With evGW@r²SCAN, we obtain for Sr₂Pb₃O₈ [C2/m, no. 12] (on the lattice of Sr2Sn3O8) a calculated minimum direct band gap of 3.751 eV.

Calculations on TiMo₂Si₆ [C222, no. 21] with r²SCAN yield an ε1 at 633 nm of 21 and an ε2 at 633 nm of 22.

With HSE06, we obtain for KBaRuF6 [I-4] a calculated minimum direct band gap of 2.72 eV.

With PBEsol, we obtain for Sr₈Pd [Fm3̄m, no. 225] a magnetic moment of 0.0 μ_B/atom.

With r²SCAN+SOC, we obtain for electrons in Ba₂AlTaO₆ [Fm3̄m, no. 225] a Seebeck coefficient S at T = 900 K and doping concentration 1e+18 cm⁻³ of -772 μV/K, a Seebeck coefficient S at T = 900 K and doping concentration 1e+19 cm⁻³ of -574 μV/K, a Seebeck coefficient S at T = 900 K and doping concentration 1e+20 cm⁻³ of -378 μV/K and a Seebeck coefficient S at T = 900 K and doping concentration 1e+21 cm⁻³ of -193 μV/K.

Calculations on a (101)-oriented HfTiCu₂Sn₄ surface [P4mm, no. 99] (top layer Sn, then CuSn) with r²SCAN yield an average surface energy of 1.14 J/m^2 and a mean surface stress (fxx + fyy)/2 (tension positive) of 2.4 N/m.

With r²SCAN+D3(BJ), we obtain for Ti₃S₃Se₂Te [P3m1, no. 156] a density of electronic states g(E) within roughly 0.2 eV on either side of the Fermi level of 0.465 states/eV per atom.

Calculations on a (011)-oriented AgZnNiF₆ surface [C2/c, no. 15] (top layer F, then 2 F, from the bulk band edges) with HSE06 yield a surface electron affinity (EA) of 6.6 eV.